Calculated properties

| crystal | space group | system | theory | surface ionization energy [eV] |
|---|---|---|---|---|
| RbH2PO3 | P21/c | (010) surface, ending in half a plane of H over O (out of H2O), RbO, P, O, 2 H (out of H2O), O, half a plane of H and RbO, from the bulk band edges | r2SCAN meta-GGA | 6.3 |
| ZnIn2As2Te | Cc | (010) surface | r2SCAN meta-GGA | 5.2 |
| GeBr₂F₁₀ (0 1 1) | P2₁/c, #14 | F (out of 3 F) termination above F, Br, F, F, 2 F (out of 3 F) and BrF, from the bulk band edges | HSE06 hybrid DFT | 9.6 |
| Al₂TeO₆ (1 0 1) | P4₂/mnm, #136 | O termination above Al, O, O and Te, from the bulk band edges | HSE06 hybrid DFT | 8.2 |
| Bi₃S₄Cl (1 0 0) | P2₁/m, #11 | - | r2SCAN meta-GGA | 6.3 |
| LaY3S6 | P21/m | (100) surface, ending in S over Y and S, from the bulk band edges | HSE06 hybrid DFT | 5.7 |
| WTeO₆ (10-10) | R-3, #148 | 2 O termination above WTeO₂, from the bulk band edges | r2SCAN meta-GGA | 9.4 |
| Ba₃ZrSn₂O₉ (01-11) | P-3m1, #164 | Ba₃O₃ termination above ZrSn₂O₆, from the bulk band edges | r2SCAN meta-GGA | 4.0 |